Calculations on CaPt6Ga12 [R-3m] with r²SCAN yield an energy above hull of 71 meV/atom, a cohesive energy of 4.31 eV/atom, a states at Fermi level of 0.17 per eV per atom, an unenhanced Sommerfeld coefficient of 7.4 mJ/(mol K²), a density of 10.49 g/cm³ and a formation energy with spin-orbit coupling of -0.597 eV/atom.
Calculations on Cu1 La1 S3 Sr1 [Pnma] with r²SCAN yield a vibrational entropy (50 K) of 21.0 J/(mol K), a vibrational entropy (100 K) of 69.0 J/(mol K), a vibrational entropy (200 K) of 148.2 J/(mol K), a vibrational entropy (298 K) of 202.2 J/(mol K), a vibrational entropy (600 K) of 303.6 J/(mol K) and a vibrational entropy (1000 K) of 379.2 J/(mol K).
With PBEsol+DMFT, we obtain for Co2 Fe3 Mn3 Ni2 [P4mm] (-2.25% isotropic strain within the (001) plane) an electronic heat capacity coefficient γ of 99.56 mJ/(mol K²).
With r²SCAN, we obtain for C40 TaSi2 [P6222] a vibrational entropy (50 K) of 2.7 J/(mol K), a vibrational entropy (100 K) of 15.0 J/(mol K), a vibrational entropy (200 K) of 45.0 J/(mol K), a vibrational entropy (298 K) of 69.0 J/(mol K), a vibrational entropy (600 K) of 117.6 J/(mol K) and a vibrational entropy (1000 K) of 154.8 J/(mol K). In experiments on it, the standard entropy is 75.27 J/(mol K) (298 K).
Calculations on Ga2 Ni4 Sc1 Zr1 [P-6m2] with r²SCAN yield an energy above hull of 11 meV/atom, a cohesive energy of 4.84 eV/atom, a states at Fermi level of 0.70 per eV per atom, an unenhanced Sommerfeld coefficient of 13.28 mJ/(mol K²) and a density of 7.40 g/cm³.
Calculations on VZnGa2 [I-4m2] with PBEsol+DMFT yield an electronic heat capacity coefficient γ of 6.460 mJ/(mol K²).
Calculations on Ge1 Pt1 Rh1 [F-43m] with PBEsol+DMFT yield an electronic heat capacity coefficient γ of 2.670 mJ/(mol K²).
Calculations on La1 Pt4 Sn2 [I4/mcm] with r²SCAN yield an energy above hull of 97 meV/atom, a cohesive energy of 5.51 eV/atom, a states at Fermi level of 0.33 per eV per atom, an unenhanced Sommerfeld coefficient of 5.46 mJ/(mol K²), a density of 13.52 g/cm³ and a formation energy with spin-orbit coupling of -0.732 eV/atom.
Calculations on Pd1 S2 Se4 Ta2 [C2/m] with r²SCAN+rVV10 yield an energy above hull of 19 meV/atom, a cohesive energy of 5.07 eV/atom, a states at Fermi level of 0.14 per eV per atom, an unenhanced Sommerfeld coefficient of 3.06 mJ/(mol K²), a density of 7.27 g/cm³ and a formation energy with spin-orbit coupling of -0.834 eV/atom.
Calculations on stannite Cu2CdSnS4 with r²SCAN yield an isochoric heat capacity (50 K) of 64.0 J/(mol K), an isochoric heat capacity (100 K) of 116.8 J/(mol K), an isochoric heat capacity (200 K) of 167.2 J/(mol K), an isochoric heat capacity (298 K) of 183.2 J/(mol K), an isochoric heat capacity (600 K) of 195.2 J/(mol K) and an isochoric heat capacity (1000 K) of 198.4 J/(mol K).
With r²SCAN+U, we obtain for Ba2 Fe1 O6 Ta1 [Fm-3m] a vibrational entropy (50 K) of 15 J/(mol K), a vibrational entropy (100 K) of 61 J/(mol K), a vibrational entropy (200 K) of 154 J/(mol K), a vibrational entropy (298 K) of 230 J/(mol K), a vibrational entropy (600 K) of 386 J/(mol K) and a vibrational entropy (1000 K) of 509 J/(mol K).
Calculations on Co4Ni5 [I4/mmm] with PBEsol+DMFT yield an electronic heat capacity coefficient γ of 212.31 mJ/(mol K²).
With r²SCAN, we obtain for Sc2CuGa3 [Pmm2] an energy above hull of 31 meV/atom, a cohesive energy of 4.01 eV/atom, a states at Fermi level of 0.58 per eV per atom, an unenhanced Sommerfeld coefficient of 8.16 mJ/(mol K²) and a density of 5.90 g/cm³.
Calculations on In2SiO5 [Pnnm] with r²SCAN yield an isochoric heat capacity (50 K) of 23.2 J/(mol K), an isochoric heat capacity (100 K) of 60.0 J/(mol K), an isochoric heat capacity (200 K) of 111.2 J/(mol K), an isochoric heat capacity (298 K) of 141.6 J/(mol K), an isochoric heat capacity (600 K) of 179.2 J/(mol K) and an isochoric heat capacity (1000 K) of 192.0 J/(mol K).
Calculations on Ag2 Ca6 S1 [P2_1/c] with r²SCAN yield an energy above hull of 72 meV/atom, a cohesive energy of 2.99 eV/atom, a states at Fermi level of 0.70 per eV per atom, an unenhanced Sommerfeld coefficient of 14.76 mJ/(mol K²) and a density of 2.86 g/cm³.
With PBEsol+DMFT, we obtain for Br2 Cl1 Ti1 [Ama2] an electronic heat capacity coefficient γ of 16.940 mJ/(mol K²).
With r²SCAN+rVV10, we obtain for Ba1 Cu1 Mg1 Te3 [Cmcm] an energy above hull of 69 meV/atom, a cohesive energy of 3.62 eV/atom, a states at Fermi level of 0.50 per eV per atom, an unenhanced Sommerfeld coefficient of 7.14 mJ/(mol K²), a density of 5.82 g/cm³ and a formation energy with spin-orbit coupling of -1.010 eV/atom.
With r²SCAN, we obtain for beta-BeO an isochoric heat capacity (50 K) of 0.4 J/(mol K), an isochoric heat capacity (100 K) of 3.0 J/(mol K), an isochoric heat capacity (200 K) of 14.6 J/(mol K), an isochoric heat capacity (298 K) of 25.4 J/(mol K), an isochoric heat capacity (600 K) of 41.0 J/(mol K) and an isochoric heat capacity (1000 K) of 46.4 J/(mol K). Measurements on BeO (α, P63mc) find a heat capacity of 6.11 cal/(mol K) (298 K).
With PBEsol+DMFT, we obtain for a slab cut parallel to the (001) plane of Er1 Ge1 Ti1 (roughly 8 angstroms thick) an electronic heat capacity coefficient γ of 7.287 mJ/(mol K²).
Calculations on Cu1 F6 Ru1 [P-1] with r²SCAN yield a vibrational entropy (50 K) of 14.4 J/(mol K), a vibrational entropy (100 K) of 51.2 J/(mol K), a vibrational entropy (200 K) of 126.4 J/(mol K), a vibrational entropy (298 K) of 187.2 J/(mol K), a vibrational entropy (600 K) of 312.0 J/(mol K) and a vibrational entropy (1000 K) of 410.4 J/(mol K).
With r²SCAN, we obtain for Al1 Ni1 Pt1 Rh1 [I-4m2] an energy above hull of 27 meV/atom, a cohesive energy of 5.47 eV/atom, a states at Fermi level of 0.58 per eV per atom, an unenhanced Sommerfeld coefficient of 5.48 mJ/(mol K²), a density of 12.01 g/cm³ and a formation energy with spin-orbit coupling of -0.620 eV/atom.
With PBEsol+DMFT, we obtain for As1 Ge1 V1 [I4mm] an electronic heat capacity coefficient γ of 5.685 mJ/(mol K²).
Calculations on B2 TiRu with PBEsol+DMFT yield an electronic heat capacity coefficient γ of 1.318 mJ/(mol K²).
Calculations on Ga1 Mg2 O6 Sb1 [R3] with r²SCAN yield a vibrational entropy (50 K) of 4 J/(mol K), a vibrational entropy (100 K) of 25 J/(mol K), a vibrational entropy (200 K) of 89 J/(mol K), a vibrational entropy (298 K) of 153 J/(mol K), a vibrational entropy (600 K) of 299 J/(mol K) and a vibrational entropy (1000 K) of 420 J/(mol K).
Calculations on Cu2 Mg1 Pd9 [P4/mmm] with r²SCAN yield an energy above hull of 21 meV/atom, a cohesive energy of 4.06 eV/atom, a states at Fermi level of 1.00 per eV per atom, an unenhanced Sommerfeld coefficient of 28.2 mJ/(mol K²) and a density of 10.61 g/cm³.
Calculations on C54Si28N18 glass (2.683 g/cc) with r²SCAN+rVV10 (remark: a learned potential made the glass; the alloy has partly unmixed) yield a vibrational entropy at 300 K of 1.014 k_B per atom and a zero-point energy of 126 meV/atom.
With r²SCAN, we obtain for Cl4 Li2 Zn1 [Fd-3m] a vibrational entropy (50 K) of 20.3 J/(mol K), a vibrational entropy (100 K) of 70.7 J/(mol K), a vibrational entropy (200 K) of 158.9 J/(mol K), a vibrational entropy (298 K) of 221.2 J/(mol K), a vibrational entropy (600 K) of 338.1 J/(mol K) and a vibrational entropy (1000 K) of 426.3 J/(mol K).
Calculations on Ru2ZnP [Cmcm] with r²SCAN yield an energy above hull of 0.0 meV/atom, a cohesive energy of 4.80 eV/atom, a states at Fermi level of 0.44 per eV per atom, an unenhanced Sommerfeld coefficient of 4.12 mJ/(mol K²) and a density of 9.18 g/cm³.
With r²SCAN, we obtain for Cu1 Ir1 Mg1 Sn1 [F-43m] an energy above hull of 106 meV/atom, a cohesive energy of 4.20 eV/atom, a states at Fermi level of 0.38 per eV per atom, an unenhanced Sommerfeld coefficient of 3.56 mJ/(mol K²), a density of 10.46 g/cm³ and a formation energy with spin-orbit coupling of -0.183 eV/atom.
Calculations on Au1 In2 Li8 [R-3m] with r²SCAN yield an energy above hull of 9 meV/atom, a cohesive energy of 2.23 eV/atom, a states at Fermi level of 0.30 per eV per atom, an unenhanced Sommerfeld coefficient of 7.8 mJ/(mol K²), a density of 4.21 g/cm³ and a formation energy with spin-orbit coupling of -0.341 eV/atom.
Calculations on MoCu3Co2 [P-6m2] with PBEsol+DMFT yield an electronic heat capacity coefficient γ of 84.54 mJ/(mol K²).
With r²SCAN, we obtain for Ba1 Sr5 [P-62m] an energy above hull of 0.0 meV/atom, a cohesive energy of 1.88 eV/atom, a states at Fermi level of 0.44 per eV per atom, an unenhanced Sommerfeld coefficient of 6.24 mJ/(mol K²) and a density of 2.75 g/cm³.